Calculated properties

- Ag(001)/AlF3(11−20) stack: r2SCAN+rVV10 (remark: this method failed a lab check: a work of adhesion's change between two substrates) interfacial cleavage energy 0.30 J m-2, W_adh (upper limit 2 × metal surface energy) 0.30 J m-2, wetting angle θ 140 °
- MgCl2(0001) [P-3m1]/AgGaS2(110) [I-42d] heterojunction: r2SCAN+rVV10 with HSE06 band edges valence band offset (MgCl2 relative to AgGaS2) -2.49 eV, conduction band offset (MgCl2 relative to AgGaS2) 2.24 eV
- Sc2Ag2Al in Cmmm: r2SCAN meta-GGA Al-site Vzz 1.97 ×10²¹ V/m², η of the EFG at Al 0.28, absolute value of the nuclear quadrupole coupling constant of aluminum 6.97 MHz, highest Al NQR frequency 2.06 MHz
- Mg2CdSO2 in Cm: DFT (PBEsol) electron effective mass 0.20 m₀
- Sr2SeS in R-3m: r2SCAN meta-GGA B0 48 GPa
- amorphous Ti15.5W6.7Si4.6Nb3.7O69.5: r2SCAN+rVV10 (remark: a learned potential made the glass) mass per unit volume 4.46 g/cm3
- TlSbP2S6 in P21, N on S's site, site 2a at 0.17 0.41 0.52, in the growth that favours it most: r2SCAN+rVV10 with HSE06 band edges (remark: further charges may be stable) formation energy in the +1 charge state with the Fermi level at the valence band maximum 1.51 eV, formation energy in the -1 charge state with the Fermi level at the valence band maximum 2.61 eV
- TiCuSn in I4/mmm: r2SCAN meta-GGA Ti 3d PDOS at EF (states/eV/Ti atom) 0.88, Cu 3d PDOS at EF (states/eV/Cu atom) 0.082, Sn 5s PDOS at EF (states/eV/Sn atom) 0.009, Sn 5p PDOS at EF (states/eV/Sn atom) 0.11
- Ag4Pt5 in I4/mmm: MACE-MPA-0 (machine-learned potential) V/N 16 Å³/atom
- Ba2Ta6O21Te2 in C2/m, mobile electrons: HSE06 + SOC maximum S²σ/τ at 300 K 16 ×10¹⁰ W/(m K² s), maximum S²σ/τ at 600 K 37 ×10¹⁰ W/(m K² s), maximum S²σ/τ at 900 K 52 ×10¹⁰ W/(m K² s)
- NiMn2I6 in C2/m: r2SCAN+U+rVV10 average Bader charge of Ni 0.80 e, average Bader charge of Mn 1.21 e, average Bader charge of I -0.54 e
- ScTi3 in Cmcm: r2SCAN meta-GGA magnetic moment 0.0 μB/atom
- MoCa3O6 in P21/c, mobile electrons: r2SCAN + SOC S (900 K, doping 1e+18 cm⁻³) -779 μV/K, S (900 K, doping 1e+19 cm⁻³) -581 μV/K, S (900 K, doping 1e+20 cm⁻³) -384 μV/K, S (900 K, doping 1e+21 cm⁻³) -195 μV/K
- ReLi2Cl6 in Pnnm: r2SCAN meta-GGA electron density-of-states effective mass 9.5 m₀, conduction-band effective DOS at 300 K 7.4e+20 cm^-3, ΔE to next CB (same spin) 0.00 eV, effective mass of a hole (m*h) 13 m₀, hole density-of-states effective mass 7.6 m₀, effective DOS Nv (T = 300 K) 5.2e+20 cm^-3
- Th2N2Po in I4/mmm: r2SCAN meta-GGA in-plane (ab) hole effective mass 0.32 m₀, hole effective mass along the c axis 1.0 m₀
- TiBa2Se2S2 in I4/mmm: r2SCAN + SOC (remark: The undoped crystal's own electrons and holes change the coefficient by 10 μV/K or more up to 10²⁰ per cm³ at 300 K, up to 10²⁰ at 600 K and up to 10²¹ at 900 K, and the second set's often at heavier doping and lower temperature too. Those values, of which some even have their sign reversed, hang on the overlap, and on giving electrons and holes the same relaxation time. r2SCAN can close a real gap. HSE06 gives these bands a gap of 0.36 eV) intrinsic carrier density at 300 K 1.7e+19 cm^-3, intrinsic carrier density at 600 K 4.6e+19 cm^-3, intrinsic carrier density at 900 K 9.4e+19 cm^-3
- NbTiPb2O6 in Fm-3m, Bi_Pb center, 1-in-8 replacement: r2SCAN meta-GGA lattice parameter along the a axis 7.997 angstrom, mean dopant-site bond length (CN = 12) 2.789 angstrom, relative change in volume per atom 0.029 %
- LaP7 in P21/c: r2SCAN + SOC (remark: The undoped crystal's own electrons and holes change the coefficient by 10 μV/K or more up to 10¹⁹ per cm³ at 900 K, and the second set's often at heavier doping and lower temperature too. Those values hang on the gap, and on giving electrons and holes the same relaxation time. r2SCAN usually makes a gap too narrow. HSE06 gives these bands a gap of 1.43 eV) undoped conductivity σ divided by scattering time τ at 600 K 0.00050 ×10¹⁸ per Ω m s, undoped conductivity σ divided by scattering time τ at 900 K 0.023 ×10¹⁸ per Ω m s
- AgY5S4 in C2/m: r2SCAN meta-GGA Ag-site Vzz -4.47 ×10²¹ V/m², η of the EFG at Ag 0.11
- Bi4La5Te in Immm: r2SCAN+rVV10 B0 55 GPa
- YScRuIn in P4mm: r2SCAN meta-GGA Y-site Vzz -0.75 ×10²¹ V/m², η of the EFG at Y 0.00, Sc-site Vzz 1.73 ×10²¹ V/m², η of the EFG at Sc 0.00, absolute value of the nuclear quadrupole coupling constant of scandium 9.19 MHz, highest Sc NQR frequency 1.97 MHz
- GaHg2NaS4 in I-42m, (001)-plane biaxial strain: +1.5%: DFT-LDA harmonic mean of the directional hole effective masses 0.303 m₀
- columbite nickel niobate: BEEF-vdW (remark: in its own antiferromagnetic order) magnetic moment 0.0 μB/atom
- CoGeTe3 in R-3, temperature: 600 K: r2SCAN+rVV10 lattice thermal conductivity κL 5.0 W m-1 K-1, lattice thermal conductivity without isotope scattering 5.0 W m-1 K-1, κph with boundary scattering for 100 nm grains 2.8 W m-1 K-1, lattice component of thermal diffusivity 3.1 mm²/s, constant-volume heat capacity 1.59 MJ/(m³ K), heat-capacity-weighted relative anharmonic linewidth (% of phonon frequency) 3.5